compound, space group, theory, magnetization M [Bohr magnetons per atom]
LiZr₃In₄, "P4/mmm, No. 123", r2SCAN+rVV10, 0.00
Fe₄Ni₃Pd, "Pmma, No. 51", DFT-r2SCAN, 1.76
CrV₃S₆, "P6₃22, No. 182", DFT-r2SCAN, 0.30
Ba₂TlPb, "P2₁/m, No. 11", DFT-r2SCAN, 0.00